DFT results

When MoSSe (P-6m2) is calculated with GFN1-xTB (tight binding) (remark: doubtful: it relaxed to a cell whose proportions differ from the given one's by over 8%), the volume of the unit cell (Z = 2) is 113.9 Å³ and the volume per atom is 18.98 Å³. We ran r2SCAN on ThNi2H6 (P6/mmm) and found that its unit cell volume is 71.73 Å³ and its number of formula units Z is 1. We ran r2SCAN on Ca3Y2Ni7 (P-3m1) and found that its volume of the unit cell (12 atoms) is 201.8 Å³. We ran PBEsol on MgAl2O4 spinel (Fd-3m) and found that its conventional cell volume is 533.6 Å³ and its number of formula units Z is 8. We ran PBE on MgAu3Ga2 (P-3m1) and found that its volume of the conventional unit cell is 107.2 Å³ and its number of atoms in the cell is 6. We ran Stillinger-Weber (force field) on ZnHg2Te3 (I-4m2) and found that its volume of the conventional unit cell (Z = 2) is 381.7 Å³ and its volume per atom is 31.81 Å³. When InAl3N3Sb (Cm) is calculated with PBEsol, the unit cell volume (Z = 2) is 251.7 Å³. When PbSb2O6-type SrSb2O6 (P-31m) is calculated with RPBE, the unit-cell volume (9 atoms) is 142.7 Å³. When V2B3 (Cmcm) is calculated with PET-OMat-S (machine-learned potential), the unit-cell volume is 167.0 Å³, the number of formula units Z is 4 and the volume per atom is 8.348 Å³. When cubic BaZrO3 (Pm-3m) is calculated with LDA, the unit-cell volume is 71.72 Å³ and the number of atoms in the cell is 5. When AgTlTe (Pnma) is calculated with PET-MAD-S 1.6 (machine-learned potential), the unit cell volume is 342.4 Å³ and the number of atoms in the cell is 12. We ran PET-MAD-S 1.6 (machine-learned potential) on BaInSiF (P4/nmm) and found that its unit-cell volume is 192.2 Å³ and its number of formula units Z is 2. When SrAu2Sb (Cmcm) is calculated with r2SCAN, the unit cell volume is 387.5 Å³ and the number of atoms in the cell is 16. We ran r2SCAN on half-Heusler lithium zinc antimonide and found that its unit cell volume (Z = 4) is 244.2 Å³. We ran PET-OMAD-S (machine-learned potential) on CuInS2 (Pmn21) and found that its volume of the conventional unit cell (Z = 2) is 166.8 Å³ and its volume per atom is 20.85 Å³. We ran r2SCAN on ScPd4Au5 (P-1) and found that its unit-cell volume (10 atoms) is 165.3 Å³.